HSE06 with spin-orbit coupling predicts that Bi₂O₂(C₂O₄) (space group I4̄2m) has an overall proportion of VBM spin polarization along one axis from HSE06 of 50 %, a HSE06 VBM valley splitting of 0.000 meV and a proportion of Rashba-type spin texture at the VB edge calculated with HSE06 of 88 %.